{"formula": "Mo2YCsO8", "sg": "P2/c", "xc": "r2SCAN", "shear modulus [GPa]": 15.6, "Young's modulus [GPa]": 41.2, "Poisson ratio": 0.32, "density [g/cm³]": 4.63, "hydrostatic bulk modulus [GPa]": 35.8, "universal anisotropy index": 1.8}
{"formula": "BiSb3S6", "sg": "P21/m", "xc": "r2SCAN+rVV10", "shear modulus [GPa]": 17, "Young's modulus [GPa]": 44}